When LiOH [P4/nmm] is calculated with r2SCAN+rVV10, the lattice strain on going from bulk to free-standing monolayer is 0.6 %, the centre-to-centre layer separation in the crystal is 4.17 Å and the minimum interatomic separation between neighbouring layers is 2.53 Å.
We ran r2SCAN+rVV10 on HgBa₂ [#139] and found that its lattice strain on going from bulk to free-standing monolayer is -1.4 %, its centre-to-centre layer separation in the crystal is 7.59 Å and its minimum interatomic separation between neighbouring layers is 4.75 Å.